Within r²SCAN+rVV10, YbRb$_{2}$Br$_{4}$ (No. 139) is found to have an energy of formation of -2.06 eV per atom.

B1 Mo1 O3 (P6$_{3}$/m) was studied in r²SCAN+U, where its energy of formation equals -2.24 eV per atom.

Within SCAN, ZnCo$_{2}$Ge$_{2}$ (No. 164) is found to have an energy of formation of -0.11 eV per atom.

Within HSE06, CuNi$_{4}$Ti$_{4}$ScGe$_{5}$ (No. 82) is found to have an energy of formation of -0.69 eV per atom.